PBE+D3(BJ) gives BiSb3Se3Te3 (Pm) a unit cell volume (10 atoms) of 292.8 Å³ and a volume per atom of 29.28 Å³.
DFT-PBE gives trigonal Al2Ti4CN (P-3m1, No. 164) a volume of the unit cell (Z = 1) of 108.8 Å³ and a volume per atom of 13.60 Å³.
SevenNet-l3i5 (machine-learned potential) gives FeIrMn2 (Fm-3m) a cell volume V of 203.9 Å³ and a number of atoms in the cell of 16.
DFT (LDA) predicts that orthorhombic ZrLa2S5 (Pnma, No. 62) has a unit cell volume of 660.2 Å³ and a number of formula units Z of 4.
PET-OMAD-S (machine-learned potential) predicts that tetragonal LaAu3 (P4/mmm, No. 123) has a cell volume (Z = 1) of 87.36 Å³.
DFT-PBE gives ScVO3 (Pnma) a conventional cell volume (20 atoms) of 206.8 Å³.
DFT-PBEsol gives monoclinic Cu7AgO4 (C2/m, No. 12) a volume of the unit cell (Z = 2) of 315.3 Å³.
MS-B86bl gives cubic rhenium(VI) oxide (Pm-3m, No. 221) a unit cell volume of 54.09 Å³ and a number of atoms in the cell of 4.